Simulation summary

Nb2VPt (P4_2/mmc) by r2SCAN -> niobium 4d occupation number per atom 4.3, occupied Nb 4d band center relative to the Fermi level -2.47 eV, vanadium 3d occupation number per atom 3.8, occupied V 3d band center relative to the Fermi level -1.46 eV, platinum 5d occupation number per atom 8.7, occupied Pt 5d band center relative to the Fermi level -4.40 eV
K2Au2NpTe4 (C2/m) by r²SCAN+rVV10 -> Np atomic magnetic moment μ(Np) 3.61 μ_B
Nb2FePtSn2 (I-42d), biaxially strained by -1.5% in the (100) plane by r²SCAN+rVV10 -> volume 18 Å³/atom
BaTe2F10 (C2/c), holes in the valence band by HSE06 with spin–orbit coupling -> maximum PF/τ at 300 K 18 ×10¹⁰ W/(m K² s), maximum PF/τ at 600 K 21 ×10¹⁰ W/(m K² s), maximum PF/τ at 900 K 21 ×10¹⁰ W/(m K² s)
TaNb14Pt (Cmmm) by r2SCAN -> ⟨q_Bader⟩(Ta) -0.04 e, ⟨q_Bader⟩(Nb) 0.14 e, ⟨q_Bader⟩(Pt) -1.86 e
MgCd2Zn3S6 (P3m1) by PBEsol -> harmonic average of the effective mass of holes over crystal directions 0.524 m₀
Pb3H4Br2 (P-3m1) by HSE06+BSE -> E_B of the lowest-lying direct exciton 0.420 eV, photon energy of the first optically allowed exciton resonance 2.386 eV
La2CoAlO6 (R-3) by r²SCAN+U -> average second-order on-site IFC of La atoms 190 N/m, average second-order on-site IFC of Co atoms 471 N/m, average second-order on-site IFC of Al atoms 290 N/m, average second-order on-site IFC of O atoms 199 N/m
CoNi3Pd2 (P3m1), constrained to the CoNi3Cu2 lattice by r2SCAN -> DOS within ~0.2 eV of E_F 1.000 states/eV per atom, spin polarisation of the electronic states near the Fermi level -67.00 %, largest on-site spin moment 1.931 μ_B
Ga2SbS4 (I4/m) by r2SCAN -> heat of formation -0.5 eV atom⁻¹
LaFe3Al9 (C2/m) by r2SCAN -> single-crystal elastic constant C44 96.6 GPa, single-crystal elastic constant C55 68.8 GPa, single-crystal elastic constant C66 73.4 GPa, single-crystal elastic constant C15 2.1 GPa, single-crystal elastic constant C25 -10.8 GPa, single-crystal elastic constant C35 1.8 GPa
S-doped Er3Si5(0001)/Si(111) interface (S on Si site), impurity sheet density 1.3×10¹⁴ cm⁻² by HSE06 (remark: a lone dopant may differ; an idealized interface; the same calculation in r2SCAN failed its lab check) -> energy with respect to the main interfacial site when replacing Si in the silicon interior 2.16 eV, solute energy relative to the main interface site (Si site, third atomic layer on the Si side) 1.91 eV, substitutional impurity energy on the silicon site in the second atomic plane of Er3Si5, referenced to the principal interface site -0.01 eV, energy change on moving the impurity from the main interface site to the Si site in the bulk of Er3Si5 -0.62 eV
Hf2Mn3Ge (P6_3/mmc), (10-10) facet by r2SCAN -> surface energy σ 1.9 J/m²
Hf2Pd2Ni2ZnGa (P-4m2), superlattice with 1/1 periodicity by r2SCAN -> DOS within ~0.4 eV of E_F 0.569 states/eV per atom
TiTaNiAl5 (P4/mmm), point defect Cd_Al (next to 8 Al and 4 Ta), substitution level 1/20 by r2SCAN (remark: doubtful) -> net spin magnetic moment per cell 6.013 μ_B
Mg3MnS4 (P-43m) by HSE06 -> site magnetic moment (max.) 4.34 μ_B, magnetisation μ_0M 0.00 T, energy gain of the FM state over the most stable alternative spin configuration -3 meV per magnetic atom